{"compound": "Pt4Cu3Zn", "space_group": "I4/mmm, no. 139", "method": "r2SCAN", "resistivity times mean free path along worst axis [×10⁻¹⁶ Ω m²]": 14.1}
{"compound": "Ag2CdSnTe4", "space_group": "I-42m, no. 121", "method": "r²SCAN with spin–orbit coupling", "remark": "The undoped crystal's own electrons and holes change the coefficient by 10 μV/K or more up to 10¹⁹ per cm³ at 300 K, up to 10¹⁹ at 600 K and up to 10²⁰ at 900 K, and the second set's often at heavier doping and lower temperature too. Those values, of which some even have their sign reversed, hang on the gap, and on giving electrons and holes the same relaxation time. r2SCAN usually makes a gap too narrow. HSE06 gives these bands a gap of 0.38 eV", "undoped conductivity over relaxation time (300 K) [×10¹⁸ per Ω m s]": 0.29, "undoped conductivity over relaxation time (600 K) [×10¹⁸ per Ω m s]": 1.0, "undoped conductivity over relaxation time (900 K) [×10¹⁸ per Ω m s]": 2.5}
{"compound": "Sc2Ni3Si5", "space_group": "Cmc2_1, no. 36", "method": "r2SCAN", "reflectance (450 nm) [%]": 55, "reflectance (550 nm) [%]": 54, "reflectance (633 nm) [%]": 52, "reflectance (650 nm) [%]": 52}
{"compound": "silver aluminum sulfide (101)/cubic cadmium selenide (110)", "method": "r²SCAN+rVV10", "work of separation [J/m²]": 0.710, "shortest distance across [Å]": 2.34, "interface dipole [eV]": 0.347}
{"compound": "CoAu7Bi4Sb12", "space_group": "R-3, no. 148", "method": "r2SCAN", "density [g/cm³]": 10.18, "energy above competing phases [meV/atom]": 36, "cohesive energy [eV/atom]": 2.87, "states at Fermi level [per eV per atom]": 0.45}
{"compound": "Mg2PuN3", "space_group": "Pnma, no. 62", "method": "r2SCAN", "sizes of spin moments (with spin-orbit coupling, Pu) [μB]": 2.57, "sizes of spin moments (with spin-orbit coupling, N) [μB]": 0.11}
{"compound": "CrMn", "space_group": "Pm-3m, no. 221", "method": "r2SCAN", "nearest neighbours (Cr–Mn) [Å]": 2.64}
{"compound": "chalcopyrite AgInS2", "space_group": "I-42d", "system": "-1.5% biaxial strain in the (001) plane", "method": "HSE06", "theoretical band gap [eV]": 1.51, "expt.": "unstrained AgInS2 (chalcopyrite, I-42d): band gap 1.9 eV (direct, at unspecified low temperature, electroreflectance)"}
{"compound": "Ca2SiS4", "space_group": "Pnma", "method": "r²SCAN+U ΔSCF, scaled to measurement", "estimated energy of Ce³⁺'s lowest 4f-5d absorption [eV]": 2.62}
{"compound": "CeU2O7", "space_group": "C2/m", "method": "r²SCAN+U", "net moment [μB per atom]": 0.00}
{"compound": "BaCuIrO5", "space_group": "P-1, no. 2", "method": "r2SCAN", "bulk over shear modulus": 1.77, "longitudinal sound speed [km/s]": 3.99, "transverse sound speed [km/s]": 2.26, "mean sound speed [km/s]": 2.52, "Debye temperature [K]": 318, "minimum lattice thermal conductivity [W/(m K)]": 0.85}
{"compound": "LaRhZnSi2", "space_group": "I-4m2, no. 119", "method": "r2SCAN", "bulk modulus [GPa]": 122}
{"compound": "CeB2O4Br", "space_group": "P-1, no. 2", "method": "r²SCAN+U", "field gradient Vzz (Br) [×10²¹ V/m²]": -9.20, "field gradient's asymmetry (Br)": 0.80, "quadrupole coupling size (Br) [MHz]": 68.7, "highest NQR line (Br) [MHz]": 37.8}
{"compound": "2D heterostructure platinum ditelluride/MoSeTe", "method": "r²SCAN+rVV10 with HSE06 band edges", "electron barrier from the lower sheet into the upper [eV]": -0.412}
{"compound": "Na5U2Cl12", "space_group": "P-1", "method": "r²SCAN+U", "magnetisation [T]": 0.12, "spin polarisation at Fermi level [%]": 100}
{"compound": "TlPrTe2", "space_group": "R-3m, no. 166", "method": "r²SCAN with spin–orbit coupling", "remark": "The undoped crystal's own electrons and holes change the coefficient by 10 μV/K or more up to 10¹⁸ per cm³ at 900 K, and the second set's often at heavier doping and lower temperature too. Those values hang on the gap, and on giving electrons and holes the same relaxation time. r2SCAN usually makes a gap too narrow. In the DFT code and without spin-orbit coupling, HSE06 gives these bands a gap of 0.95 eV", "undoped Seebeck coefficient (a, 600 K) [μV/K]": 81, "undoped Seebeck coefficient (a, 900 K) [μV/K]": 28, "undoped Seebeck coefficient (c, 600 K) [μV/K]": 548, "undoped Seebeck coefficient (c, 900 K) [μV/K]": 398}
{"compound": "Sr5Pu3O12", "space_group": "Amm2, no. 38", "method": "r²SCAN+U", "net spin moment (with spin-orbit coupling) [μB per formula unit]": 9.58}
{"compound": "SrRhAl4Si2", "space_group": "P4/mmm", "method": "r2SCAN", "wavelength (dip in reflectance) [nm]": 430, "reflectance (dip in reflectance) [%]": 49}
{"compound": "Z-phase CrNbN", "system": "double counting: fixed, bands: pbesol, kelvin: 600", "method": "PBEsol+DMFT at 600 K with a fixed double counting, paramagnetic", "paramagnet's gap by DMFT [eV]": 0.0, "mass enhancement by DMFT": 1.19, "electronic heat capacity coefficient γ by DMFT, per formula unit [mJ/(mol K²)]": 2.9, "paramagnet's largest lasting local moment along one axis by DMFT [μB]": 0.10, "largest instantaneous local moment along one axis by DMFT [μB]": 1.90}
{"compound": "Co2Al", "space_group": "P-3m1", "method": "r2SCAN", "density [g/cm³]": 7.00, "energy above competing phases [meV/atom]": 36, "cohesive energy [eV/atom]": 4.67, "states at Fermi level [per eV per atom]": 0.43}
{"compound": "Na3Sr3SbP2", "space_group": "P-62m, no. 189", "method": "r²SCAN+rVV10", "energy of formation [eV per atom]": -0.99}
{"compound": "Mg2CdS2Te", "space_group": "Cmc21", "method": "GLLB-SC", "mean electron mass [electron masses]": 0.26}
{"compound": "γ-Bi2MoO6", "system": "point defect Va_{Bi}^×, 4a site (0.03, 0.08, 0.01), Bi-rich conditions", "method": "r2SCAN", "unrelaxed formation energy [eV]": 8.96, "change of net moment [μB]": 1}
{"compound": "Sr21In8Pb7", "space_group": "Fm-3m, no. 225", "method": "r2SCAN", "shear modulus [GPa]": 17.2, "Young's modulus [GPa]": 43.2, "Poisson ratio": 0.26, "density [g/cm³]": 5.16, "hydrostatic bulk modulus [GPa]": 29.5, "universal anisotropy index": 0.15}
{"compound": "C11H18N4O5SZn", "space_group": "P-1, no. 2", "method": "r²SCAN+rVV10", "electron density of states mass [m_e]": 4.2, "effective density of conduction states at 300 K [per cm³]": 2.2e+20, "distance to the next conduction band [eV]": 0.10, "hole mass [m_e]": 7.1, "hole density of states mass [m_e]": 5.8, "effective density of valence states at 300 K [per cm³]": 3.5e+20}
{"compound": "Nb2Be17(01-12) surface", "space_group": "R-3m, no. 166", "system": "3 Be termination above NbBe3", "method": "r2SCAN", "work function [eV]": 4.60}
{"compound": "YFe2O4", "space_group": "C2/m", "method": "HSE06", "sizes of the largest moments within atomic spheres (Fe) [μB]": 3.87, "sizes of the largest moments within atomic spheres (O) [μB]": 0.21}
{"compound": "Ta4Mn5Al", "space_group": "P4/mmm", "system": "neutral Al vacancy, 40-atom cell", "method": "PBEsol", "density of states within about 0.4 eV of the Fermi level [states/eV per atom]": 0.666, "spin polarisation near the Fermi level [%]": -37.61, "largest spin moment on one atom [μB]": 1.304}
{"compound": "HfNb3PdIn", "space_group": "P1", "method": "PBEsol", "transverse speed of sound in a polycrystal [km/s]": 2.198, "elastic Debye temperature [K]": 281.5}
{"compound": "Fe(110) on V2C(111) (ζ-Fe2N structure)", "method": "r²SCAN+rVV10", "work of separation [J/m²]": 4.02, "work of adhesion (at most twice the metal's surface energy) [J/m²]": 4.02, "contact angle [degrees]": 65, "spacing [Å]": 0.95}
{"compound": "Nb2Rh3Zn", "space_group": "P4/mmm, no. 123", "method": "r2SCAN", "absorption of a small sphere in water (400 to 700 nm) [μm²/μm³]": 12, "absorption of a small sphere in water (700 to 1350 nm) [μm²/μm³]": 4.8}
{"compound": "Sr2Ga2SiO7", "space_group": "P2_1, no. 4", "method": "r2SCAN", "elastic constant (C46) [GPa]": -0.2}